DFT results

With EAM (force field), we obtain for Co4PdPt3 (No. 8) (sheared by +0.75% between the [100] and [010] axes) a tangential stress of 0.546 GPa.

Calculations on green phase BaCuEr2O5 with PBE0 (remark: 4f moments left out) yield a spin magnetic moment of Cu of 0.71 Bohr magnetons.

Calculations on monoclinic CaTiSiO5 (100) covered by cubic MgAg (110) with r2SCAN+rVV10 (remark: this method failed a lab check: work of separation) yield a work of separation of 0.90 J m-2.

Calculations on AgNbO8P2 (No. 12) with r2SCAN + SOC (remark: The holes are so heavy that they may hop rather than move in bands, which the calculation assumes) yield an electrical conductivity per relaxation time σ/τ of the undoped material at 900 K of 0.00016 ×10¹⁸ per Ω m s.

With r2SCAN shifted to the HSE06 gap + SOC, we obtain for AgBrGaI3 (No. 1) a refractive index n (λ → ∞) of 2.06, an ε∞ of 4.24, an index of refraction at 589 nm of 2.15, a zero-frequency electronic birefringence Δn(0) of 0.055, a double refraction for 589 nm light of 0.070 and an Abbe number of 16.

With r2SCAN, we obtain for Sc2ZrFe (Cmcm) a Néel temperature TN of 564 K, a TMF of 734 K, a bandwidth of spin-wave excitations of 252 meV and a spin-wave velocity along the slowest direction of 44 km s⁻¹.

With r2SCAN+rVV10 and HSE06, we obtain for C4H8Cl3MnN (No. 36) (remark: has imaginary modes) an ε∞ of 2.77, a n of 1.66, a linear birefringence of 0.122, a R (below Eg) of 0.062, a clamped-ion polarisability of 17.6 Å³ per formula unit and a maximum polar-mode LO frequency ωLO of 3390 cm^-1.

With HSE06, we obtain for ordered In0.5Ga0.5N (No. 160) a volume per atom of 13.4 Å³/atom.

Calculations on Al at the Zn position (Al_Zn) in brannerite-type O6V2Zn with HSE06 (remark: further charges may be stable) yield a (+/0) thermodynamic transition level above the valence band edge of 2.52 eV and a donor ionization energy (+/0) of 1.47 eV.

With HSE06+D3(BJ), we obtain for black phosphorus (P) a lowest optical phonon frequency at Γ (imaginary shown as negative) of 70.96 cm^-1.

With r2SCAN, we obtain for Cl2F7Rb (No. 2) an electron effective mass m* of 2.00 m0.

With HSE06, we obtain for Ge substituting for P in MgSnP2O8 (C2/m) (1 in 6) a theoretical width of the largest electronic gap close to EF of 2.545 eV, a theoretical HOMO-LUMO gap of 2.384 eV, a total magnetization of the cell of 1 Bohr magnetons and a maximum spin magnetic moment on a single atom of 0.746 Bohr magnetons.